| Crystal | Symmetry | Theory | Remark | Magnetic moment [μB/formula unit] |
|---|---|---|---|---|
| rhombohedral Na2Li2Zn15 | R-3m | r2SCAN | - | 0.00 |
| hexagonal MnSi2 | P6_422 | PBEsol+SOC | another spin order may be lower | 1.00 |